| Crystal | Symmetry | Method | ρ_0 × λ (∥ c) [10⁻¹⁶ Ω m²] |
|---|---|---|---|
| ScHfSn | P4/nmm, #129 | DFT-PBEsol | 51.07 |
| MgCoNi₂C | P4/mmm, #123 | DFT-r2SCAN | 9.279 |